Computed values

formula & space group & method & result & lab value \\
\hline
cadmium indium aluminum telluride (CdInAlTe$_4$) & No. 82 & r2SCAN+rVV10 & volumetric mass density 5.41 g/cm^3; signed distance to the hull of all other phases (positive above) 8 meV atom⁻¹; cohesive energy 3.04 eV per atom & - \\
AgBaYTe3 & Cmcm & r2SCAN & volumetric mass density 6.05 g/cm^3; signed distance to the hull of all other phases (positive above) -26 meV atom⁻¹; cohesive energy 4.13 eV per atom & - \\
Ti-Sn compound Ti$_3$Sn & No. 223 & PBE & volumetric mass density 6.03 g/cm^3; cohesive energy 5.04 eV per atom; total DOS at the Fermi energy 1.71 per eV per atom & Ti3Sn (P63/mmc): density 6 g/cm³ \\
zirconium technetium hydride (Zr$_2$TcH$_2$) & No. 139 & r2SCAN & volumetric mass density 7.35 g/cm^3; signed distance to the hull of all other phases (positive above) -4 meV atom⁻¹; cohesive energy 5.01 eV per atom; total DOS at the Fermi energy 0.36 per eV per atom & - \\
barium beryllium arsenide (BaBeAs$_2$) & No. 44 & PBE & volumetric mass density 5.29 g/cm^3; signed distance to the hull of all other phases (positive above) -8 meV atom⁻¹; cohesive energy 3.56 eV per atom & - \\
MnPSe$_4$ & No. 82 & r2SCAN & volumetric mass density 4.19 g/cm^3; cohesive energy 3.09 eV per atom; total DOS at the Fermi energy 0.064 per eV per atom & - \\
trigonal NaSc2I6 & P312 & r2SCAN+rVV10 & volumetric mass density 4.39 g/cm^3; cohesive energy 3.45 eV per atom & - \\
LuAgTe2 & P-421m & r2SCAN+rVV10 & volumetric mass density 7.91 g/cm^3; signed distance to the hull of all other phases (positive above) 4 meV atom⁻¹; cohesive energy 4.16 eV per atom & LuAgTe2 (trigonal, CuScS2 type, P3m1): density 8.06 g/cm³ (X-ray) \\